derived from HSE06, and from the study of self-trapping (r²SCAN, with the carrier's self-interaction removed), with any spin-orbit correction gives Ga(OH)2Cl (P1) a calculated band gap (including any spin-orbit correction) minus the self-trapped hole level depth of 1.75 eV. derived from HSE06, and from the study of self-trapping (r²SCAN, with the carrier's self-interaction removed), with any spin-orbit correction gives Rb13K4CuC18O18N18 (C2) a calculated band gap (including any spin-orbit correction) minus the self-trapped hole level depth of 1.66 eV. derived from HSE06, and from the study of self-trapping (r²SCAN, with the carrier's self-interaction removed), with any spin-orbit correction gives Ca2BiScO6 (P21/c) a calculated band gap (including any spin-orbit correction) minus the self-trapped hole level depth of 2.42 eV. derived from HSE06, and from the study of self-trapping (r²SCAN, with the carrier's self-interaction removed), with any spin-orbit correction gives K2ZnGeO4 (Pca2_1) a calculated band gap (including any spin-orbit correction) minus the self-trapped hole level depth of 3.40 eV.